## Zn$_6$HfSc$_5$ in Cmmm
DFT (r2SCAN) results
mean atomic volume: 18 Å3/atom

## P-3m1 SrMg2Bi2(0001) on P42/mnm SnO2(100)
r2SCAN+rVV10 results
work of separation W$_{sep}$: 1.19 J/m^2
shortest distance across the interface: 1.90 Å
dipole-induced potential shift at the interface: -2.18 eV

## ZnYAsO in R$\bar{3}$m, T/K = 600
DFT (r2SCAN) results
wavenumber below which modes carry 50% of the heat in a polycrystal with 100 nm grains: 67 cm⁻¹
wavenumber below which modes carry 90% of the heat in a polycrystal with 100 nm grains: 154 cm⁻¹

## Zr$_2$HfCaN$_4$ in Imma
hybrid DFT (HSE06) results
calculated VBM–CBM gap: 0.0 eV

## GaPtPd in Pnma
DFT (r2SCAN) results
(ρλ)_max (worst transport axis): 29.7 ×10⁻¹⁶ Ω m²

## SrCu2O2 in I41/amd, at 300 K
DFT (r2SCAN) results
wavenumber below which vibrational modes carry 50% of the heat current: 49 cm⁻¹
wavenumber below which vibrational modes carry 90% of the heat current: 156 cm⁻¹

## La2CoGe in P21/m
DFT (r2SCAN) results
magnitude of the Ge quadrupole coupling constant: 8.43 MHz
highest Ge NQR frequency: 1.40 MHz

## Zn$_4$Cu$_{15}$Ge in P4/mmm
DFT (r2SCAN) results
mean atomic volume: 12 Å3/atom

## ZnZr$_2$N in Cmcm, (010) surface, slab: large
RPBE results
OH adsorption energy using the revised PBE functional of Hammer, Hansen and Nørskov: -1.241 eV

## alpha-AgSbS$_2$ in C2/c
DFT (r2SCAN) results
first moment of the normalized silver partial phonon density of states: 71 cm⁻¹
first moment of the normalized antimony partial phonon density of states: 112 cm⁻¹
first moment of the normalized sulfur partial phonon density of states: 226 cm⁻¹

## Sn$_2$Mg$_2$La in P4/mmm
DFT (r2SCAN) results
unscreened Drude plasma frequency ħω_p: 4.10 eV
minimum unscreened ħω_p over polarizations: 3.66 eV
energy of the lowest plasmon mode: 12.43 eV
plasmonic FOM (−Re ε/Im ε) at 633 nm: 0.02
total solar absorptance of an opaque surface: 43 %
visible light transmittance of a 10 nm film: 24 %

## trigonal SiO$_2$ (10$\bar{1}$0) on CdP$_2$ (010)
r2SCAN+rVV10 results
shortest distance across the interface: 2.03 Å
dipole-induced potential shift at the interface: 1.16 eV

## Sn$_2$V$_2$S$_3$Se$_5$ in P3m1, FM ordering
HSEsol results
magnetic moment per atom: 0.2 μB/atom

## AgCu$_4$Sr$_2$Ge$_3$ in P$\bar{4}$m2
DFT (r2SCAN) results
Drude plasma energy ħΩ_p: 4.27 eV
RMS Fermi velocity: 5.97 ×10⁵ m/s
figure of merit ρ$_{0λ}$: 17.1 ×10⁻¹⁶ Ω m²
smallest principal plasma frequency: 2.25 eV
plasma frequency along the direction where it is highest: 4.98 eV
ρ$_{0λ}$ along the best axis: 12.8 ×10⁻¹⁶ Ω m²

## Cu$_2$AgS$_2$O$_{10}$ in C2/m
PET-OMAD-S (machine-learned potential) results
remark: doubtful: a label or description may not fit the structure that was computed
mean atomic volume: 12 Å3/atom

## InAu$_4$Ba in C2/m
DFT (r2SCAN) results
shear modulus μ: 12.8 GPa
E: 36.3 GPa
Poisson's ratio (μ): 0.42
density: 12 g/cm³
bulk modulus of elasticity: 73.2 GPa
A^U: 2.3

## CuHg2GaTe4 in P-42m
r2SCAN+rVV10 results
density: 7.08 g/cm³
decomposition energy ΔE$_d$ (compound minus competing phases): 16 meV/atom
cohesive energy per atom: 2.56 eV per atom

## PtTi deposited on a-HfSiO$_4$
DFT (r2SCAN) results
remark: a learned potential made the glass; this method failed a lab check: effective work function on HfO₂
gate electrode EWF: 4.04 eV

## Mo$_2$Ta$_3$Ti in P4/mmm
DFT (r2SCAN) results
Drude plasma energy ħΩ_p: 5.67 eV
RMS Fermi velocity: 4.48 ×10⁵ m/s
figure of merit ρ$_{0λ}$: 7.32 ×10⁻¹⁶ Ω m²
smallest principal plasma frequency: 3.85 eV
plasma frequency along the direction where it is highest: 6.39 eV
ρ$_{0λ}$ along the best axis: 5.72 ×10⁻¹⁶ Ω m²

## Rh$_2$Ba$_6$PBr$_3$ in C2/m
r2SCAN+rVV10 results
conduction-band effective mass: 1.40 m_e

## rhombohedral TiBaO$_3$ in R3m, La replacing Ti (La$_{\mathrm{Ti}}$)
hybrid DFT (HSE06) results
remark: further charges may be stable
ε(0/−1) − E$_v$: 0.55 eV
E$_c$ − ε(0/−1): 3.65 eV

## NaH$_2$F$_3$ in Pnma
DFT (r2SCAN) results
calculated E$_g$^dir: 8.18 eV

## Cu$_2$TlBr$_2$Cl in Cmcm
r2SCAN+rVV10 results
average net Bader charge per Tl atom: 0.73 e
average net Bader charge per Cu atom: 0.53 e
average net Bader charge per Br atom: -0.56 e
average net Bader charge per Cl atom: -0.65 e

## Sn$_2$PtOsNb$_2$ in I$\bar{4}$2d
DFT (r2SCAN) results
formation enthalpy: -0.5 eV per atom

## Rh$_2$FeSc in P4/mmm
DFT (r2SCAN) results
unscreened Drude plasma frequency ħω_p: 3.07 eV
minimum unscreened ħω_p over polarizations: 2.98 eV
energy of the lowest plasmon mode: 10.69 eV
total solar absorptance of an opaque surface: 42 %
visible light transmittance of a 10 nm film: 21 %
hyperbolic bandwidth: 0.00 eV

## NiFe$_2$Ti$_3$P$_6$O$_{24}$ in P1
r2SCAN+U results
mean atoms-in-molecules (AIM) basin volume for Ni: 8.5 Å3
mean atoms-in-molecules (AIM) basin volume for Fe: 11.0 Å3
mean atoms-in-molecules (AIM) basin volume for Ti: 6.8 Å3
mean atoms-in-molecules (AIM) basin volume for P: 2.8 Å3
mean atoms-in-molecules (AIM) basin volume for O: 15.2 Å3

## Pt$_{14}$PdCo in Amm2
DFT (r2SCAN) results
Co 3d PDOS at E$_F$ (states/eV/Co atom): 0.64
Pd 4d PDOS at E$_F$ (states/eV/Pd atom): 1.45
Pt 5d PDOS at E$_F$ (states/eV/Pt atom): 1.50

## PdO2 in R-3m, at 300 K
r2SCAN+rVV10 results
lattice thermal conductivity: 200 W m⁻¹ K⁻¹
κ$_{lat}$ without phonon-isotope scattering: 250 W m⁻¹ K⁻¹
phonon thermal conductivity for a grain size of 100 nm: 69 W m⁻¹ K⁻¹
thermal diffusivity of the lattice: 80 mm²/s
isochoric heat capacity Cv: 2.56 MJ/(m³ K)
heat-capacity-weighted relative anharmonic linewidth (% of phonon frequency): 0.20

## amorphous Zr50N35Ta10B5
DFT (r2SCAN) results
remark: a learned potential made the glass; some cells are partly ordered
specific heat capacity in the harmonic approximation at 500 K: 0.335 J/g·K
specific heat capacity in the harmonic approximation at 600 K: 0.342 J/g·K

## Co2TaAl in Fm-3m
DFT (r2SCAN) results
shear modulus μ: 121 GPa
E: 305 GPa
Poisson's ratio (μ): 0.26
density: 10.4 g/cm³
bulk modulus of elasticity: 215 GPa
A^U: 0.31

## ZnPd$_6$Ba$_2$Ge in C2/m
DFT (r2SCAN) results
Ba 5d PDOS at E$_F$ (states/eV/Ba atom): 0.18
Pd 4d PDOS at E$_F$ (states/eV/Pd atom): 0.14
Zn 3d PDOS at E$_F$ (states/eV/Zn atom): 0.007
Ge 4s PDOS at E$_F$ (states/eV/Ge atom): 0.025
Ge 4p PDOS at E$_F$ (states/eV/Ge atom): 0.62

## Pt$_4$Y$_2$Ge$_3$Sb in P$\bar{4}$m2
DFT (r2SCAN) results
mean imaginary dielectric constant ε₂ due to interband transitions at wavelengths of 800 to 2500 nm: 26